Crystal & Space group & Method & Result \\
\hline
CsBeI3 & Immm & r2SCAN+rVV10 & unit cell volume (Z = 4) 795.2 Å³; volume per atom 39.76 Å³ \\
cubic Y$_{3}$InN & Pm$\bar{3}$m & PBE & unit cell volume (5 atoms) 112.0 Å³; volume per atom 22.40 Å³ \\
orthorhombic Ag$_{2}$CrO$_{4}$ & Pnma & revTPSS & unit cell volume 381.6 Å³; number of atoms in the cell 28 \\
Ru4Rh3 & I4/mmm & r²SCAN & unit cell volume (Z = 2) 191.2 Å³; volume per atom 13.66 Å³ \\
monoclinic AsBi$_{3}$P$_{2}$ & Cm & vdW-DF3-opt2 & unit cell volume (Z = 2) 333.8 Å³; volume per atom 27.82 Å³ \\
Sc2InAl3N6 & P-3m1 & GAM & unit cell volume 123.5 Å³; number of atoms in the cell 12 \\
YCrB4-type TmAlB$_{4}$ & - & r²SCAN & unit cell volume (Z = 4) 237.6 Å³; volume per atom 9.900 Å³ \\
Zr2CO & R3m & PBEsol & unit cell volume (hexagonal axes) 149.8 Å³; number of formula units Z 3 \\
orthorhombic Ba$_{2}$SrZr$_{3}$O$_{9}$ & Cmm2 & PBEsol & unit cell volume 434.0 Å³; number of atoms in the cell 30 \\
monoclinic Mg$_{3}$Al$_{5}$ & P2/m & r²SCAN & unit cell volume 144.2 Å³; number of atoms in the cell 8 \\
trigonal ZnIrF$_{6}$ & P$\bar{3}$1c & SevenNet-0 (machine-learned potential) & unit cell volume (16 atoms) 208.7 Å³ \\
θ-Ni2Si & P63/mmc & LDA & unit cell volume 62.28 Å³; number of formula units Z 2 \\